MgNiF4 (I4_1md) | r2SCAN+U | phonon free energy Fph(50 K) 57 meV atom⁻¹ | phonon free energy Fph(100 K) 56 meV atom⁻¹ | phonon free energy Fph(200 K) 47 meV atom⁻¹ | phonon free energy Fph(298 K) 31 meV atom⁻¹ | phonon free energy Fph(600 K) -59 meV atom⁻¹ | phonon free energy Fph(1000 K) -235 meV atom⁻¹